{"formula": "Bi2OSe2", "sg": "P4/nmm", "xc": "HSE06+D3", "theoretical least direct gap [eV]": 1.02, "theoretical band gap with spin-orbit coupling [eV]": 0.38, "density [g/cm³]": 8.60, "energy above competing phases [meV/atom]": 37}